Crystal	Space group	Theory	Result
SrZn2Sb2O8	P-3	MS2	unit cell volume 223.9 Å³; number of atoms in the cell 13
ScGe2SbSe2S3	Cm	DFT (r2SCAN)	cell volume V 440.3 Å³; number of formula units Z 2; volume per atom 24.46 Å³